We ran PBE+D3(BJ) on Cd2 Se1 Te1 [P4̄m2, tetragonal] and found that its volume of the conventional unit cell is 124.9 Å³ and its number of atoms in the cell is 4.